With DFT (r2SCAN), we obtain for Ca3PdIn3Sn2 in P-62m a states at the Fermi level per eV per atom of its element (Ca 3d) of 0.20, a states at the Fermi level per eV per atom of its element (Pd 4d) of 0.058, a states at the Fermi level per eV per atom of its element (In 5s) of 0.054, a states at the Fermi level per eV per atom of its element (In 5p) of 0.27, a states at the Fermi level per eV per atom of its element (Sn 5s) of 0.007 and a states at the Fermi level per eV per atom of its element (Sn 5p) of 0.29.
With DFT (r2SCAN), we obtain for Be_Ga or Be_In substitutional defect at the TiN(001)/In₀.₅Ga₀.₅As(001) interface (1.44×10¹⁴ per cm²) (remark: the Fermi level reaches a band edge; an idealized interface; this method failed its lab check on Si and Ge) an electron barrier of 0.37 eV and a hole barrier of -0.08 eV.
Calculations on LaGaO₃ in Pm3̄m with DFT (PBEsol) yield a median energy of the optical transitions of 7.873 eV.
With hybrid DFT (HSE06), we obtain for silver on the calcium site in Ca₂AgBiS₄ in Fmm2 (remark: further charges may be stable) a transition level above valence band (0/-1) of 0.00 eV and a transition level below conduction band (0/-1) of 1.31 eV.